First-principles data

HgLi2Cl4 in I-42m; HSEsol; conventional cell volume: 343.4 Å³; number of atoms in the cell: 14
Sr3YIr8 in R3m; r2SCAN meta-GGA; conventional cell volume (hexagonal axes): 673.6 Å³; number of formula units Z: 3
MnFe2B4 in Immm; r2SCAN meta-GGA; conventional cell volume: 110.9 Å³; number of formula units Z: 2; volume per atom: 7.920 Å³
Al2In3As5 in R3m; DFT (PBEsol); conventional cell volume (hexagonal axes): 778.9 Å³; number of formula units Z: 3
Pb2Sn6Se7S in Cm; rev-vdW-DF2; conventional cell volume (32 atoms): 867.3 Å³
NbV2Si6 in C222; PET-OMAD-S (machine-learned potential); conventional cell volume: 236.5 Å³; number of atoms in the cell: 18; volume per atom: 13.14 Å³
TiSi3C4 in P3m1; DFT (PBEsol); conventional cell volume (8 atoms): 87.66 Å³; volume per atom: 10.96 Å³
Ca4PtPb3 in P4/mmm; r2SCAN meta-GGA; conventional cell volume: 217.5 Å³; number of formula units Z: 1
HgCu2GeSe3Te in Amm2; r2SCAN meta-GGA; conventional cell volume: 787.1 Å³; number of atoms in the cell: 32
AuPdCuMg in Pmmm; HSE06 hybrid DFT; conventional cell volume (4 atoms): 60.52 Å³
CoRbF4 in P4/mmm; HSE06 hybrid DFT; conventional cell volume (6 atoms): 95.82 Å³; volume per atom: 15.97 Å³
BiZn4Au3Ba2 in P-4m2; r2SCAN meta-GGA; conventional cell volume: 238.4 Å³; number of formula units Z: 1
InZn3LaBa in P3m1; HSE06 hybrid DFT; conventional cell volume: 167.5 Å³; number of atoms in the cell: 6
Zn2CaO3 in P3m1; r2SCAN meta-GGA; conventional cell volume: 899.3 Å³; number of atoms in the cell: 72
ZnCdO2 in P-4m2; DFT (PBE); conventional cell volume: 57.93 Å³; number of formula units Z: 1
ZnMgCd2Te4 in Ama2; DFT (PBE); conventional cell volume: 1090 Å³; number of atoms in the cell: 32; volume per atom: 34.05 Å³